DFT results

Compound  Space group  Method  Remark  Result
AlZn₂Ti₅  I4/mmm  r²SCAN  -  cell volume V 254.2 Å³; number of formula units Z 2
GaScTe₃  Cmc2₁  optB88-vdW  -  cell volume V 643.6 Å³; number of atoms in the cell 20
BeRh₃Pa  Pm3̄m  r²SCAN  -  cell volume V 75.25 Å³; number of formula units Z 1; volume per atom 15.05 Å³
α-cristobalite silicon dioxide  P4₁2₁2  non-SCC DFTB (tight binding)  -  cell volume V (12 atoms) 162.2 Å³
Sn₄Cu₄Dy₃  Immm  r²SCAN  -  cell volume V 448.8 Å³; number of atoms in the cell 22
lithium bismuthate  R3̄  SevenNet-l3i5 (machine-learned potential)  -  cell volume V (hexagonal axes, Z = 6) 392.0 Å³
InBe₈Mg₇S₁₆  P2  r2SCANh  -  cell volume V 1170 Å³; number of atoms in the cell 64
RuXeF₇  P2₁/c  r2SCAN+rVV10  -  cell volume V (Z = 4) 586.8 Å³
PbO-type iron(II) telluride  -  LDA  doubtful: the cells may be in different spin or electronic states, so their differences needn't come from the stated change  cell volume V 79.91 Å³; number of atoms in the cell 4
PtLu₂H₂Se  P6̄m2  r2SCAN+D3  -  cell volume V 91.20 Å³; number of formula units Z 1
Bi₃Ni  Pnma  r²SCAN  -  cell volume V (Z = 4) 441.6 Å³
CsRaSiO₄H  P2₁  r²SCAN  -  cell volume V (Z = 2) 276.5 Å³
Cu5In  P-62m  MS-B86bl  -  cell volume V (Z = 1) 78.02 Å³
NbAgCs₂Te₄  Fddd  r2SCAN+rVV10  -  cell volume V (Z = 8) 2579 Å³
Li2GeSeS2  Cmc21  r2SCAN+rVV10  -  cell volume V (Z = 4) 508.6 Å³; volume per atom 21.19 Å³
SnCaSr  F4̄3m  PET-OMat-S (machine-learned potential)  -  cell volume V (Z = 4) 476.5 Å³